At the r²SCAN level, Ag2HfTeO6 [R3] shows an ab-plane hole mass of 6.6 m_e and a hole mass parallel to the c-axis of 2.2 m_e.
According to r²SCAN+rVV10, AgBi2InSe5 [No. 36] has an a-axis hole effective mass of 0.33 m_e, a hole effective mass along the b axis of 2.8 m_e and a hole mass parallel to the c-axis of 4.2 m_e.
According to r²SCAN, K2NpTa3O12 [No. 166] has an ab-plane hole mass of 4.4 m_e and a hole mass parallel to the c-axis of 1.6 m_e.
According to r²SCAN+rVV10, K2PbZnCl6 [No. 148] has an ab-plane hole mass of 1.0 m_e and a hole mass parallel to the c-axis of 1.1 m_e.
According to r²SCAN+U, bismuth nickel manganese oxide [No. 14] has a hole effective mass mh* at 19° from the (001) normal of 1.1 m_e, a hole effective mass along the b axis of 1.4 m_e and a hole effective mass at 19 degrees from the crystallographic a direction of 2.8 m_e.
At the r²SCAN+rVV10 level, Cs2Pb2BrCl5 [Amm2] shows an a-axis hole effective mass of 0.26 m_e, a hole effective mass along the b axis of 0.26 m_e and a hole mass parallel to the c-axis of 0.35 m_e.
At the r²SCAN+rVV10 level, KBa2Br5 [No. 71] shows an a-axis hole effective mass of 6.8 m_e, a hole effective mass along the b axis of 18 m_e and a hole mass parallel to the c-axis of 26 m_e.
At the r²SCAN+rVV10 level, U2S3I2 [No. 12] shows a hole effective mass along the b axis of 0.65 m_e, an effective mass of holes at an angle of 15° to [101] of 5.3 m_e and an effective mass of holes at an angle of 4° to [10−1] of 12 m_e.
At the r²SCAN level, TbMoO4Br [No. 2] shows an a-axis hole effective mass of 0.39 m_e.
At the r²SCAN level, Tb3Si2S8I [C2/c] shows an effective mass of holes normal to the (100) plane of 0.96 m_e, a hole effective mass along the b axis of 3.1 m_e and a hole mass parallel to the c-axis of 4.6 m_e.
At the r²SCAN+rVV10 level, Tl2LaPuSe4 [No. 10] shows a hole effective mass along the b axis of 11 m_e and an effective hole mass along a direction tilted 14° from the c axis of 47 m_e.
According to r²SCAN+U+rVV10, Rb2FeCl4 [No. 139] has an ab-plane hole mass of 3.6 m_e.
At the r²SCAN+rVV10 level, PbGe3S4 [No. 6] shows a hole effective mass at 15 degrees from the crystallographic a direction of 0.64 m_e, a hole effective mass along the b axis of 0.72 m_e and a hole effective mass mh* at 15° from the (001) normal of 3.5 m_e.
At the r²SCAN level, Sr2LaPaO6 [No. 14] shows a hole effective mass at 2 degrees from the crystallographic a direction of 2.0 m_e, a hole effective mass along the b axis of 2.2 m_e and a hole effective mass mh* at 2° from the (001) normal of 6.9 m_e.
At the r²SCAN+rVV10 level, C14H18MgO [No. 15] shows a hole effective mass at 3 degrees from the crystallographic a direction of 9.7 m_e and a hole effective mass along the b axis of 19 m_e.
At the r²SCAN level, Sr9H14O2 [No. 147] shows an ab-plane hole mass of 2.7 m_e and a hole mass parallel to the c-axis of 3.3 m_e.
According to r²SCAN+rVV10, AuBO3 [No. 14] has an effective hole mass along a direction tilted 3° from the c axis of 2.8 m_e, a hole effective mass along the b axis of 3.0 m_e and an effective mass of holes at 3° to the bc-plane normal of 7.3 m_e.
At the r²SCAN+rVV10 level, cesium tin iodide [No. 62] shows a hole effective mass along the b axis of 0.092 m_e, a hole mass parallel to the c-axis of 0.12 m_e and an a-axis hole effective mass of 0.13 m_e.
At the r²SCAN+U level, U2NpO6 [No. 164] shows an ab-plane hole mass of 3.6 m_e and a hole mass parallel to the c-axis of 49 m_e.
According to r²SCAN, magnesium pyroborate [No. 14] has a hole effective mass at 12 degrees from the crystallographic a direction of 14 m_e, a hole effective mass mh* at 12° from the (001) normal of 16 m_e and a hole effective mass along the b axis of 44 m_e.
At the r²SCAN+rVV10 level, Fr4VS4 [No. 137] shows an ab-plane hole mass of 6.1 m_e and a hole mass parallel to the c-axis of 2.3 m_e.
At the r²SCAN+rVV10 level, C6H4Au2Cl6N2S2 [No. 15] shows an effective mass of holes at an angle of 15° to [101] of 3.3 m_e, an effective mass of holes at an angle of 23° to [10−1] of 10 m_e and a hole effective mass along the b axis of 39 m_e.
According to r²SCAN, K4ZnO3 [P-1] has a hole effective mass at 2 degrees from the crystallographic a direction of 6.6 m_e and an effective hole mass along a direction tilted 15° from the c axis of 42 m_e.
At the r²SCAN+U+rVV10 level, C14H18N2Ni2O14 [P-1] shows a hole effective mass at 8 degrees from the crystallographic a direction of 8.5 m_e, a mh* (14° from b*) of 20 m_e and a hole effective mass mh* at 3° from the (001) normal of 37 m_e.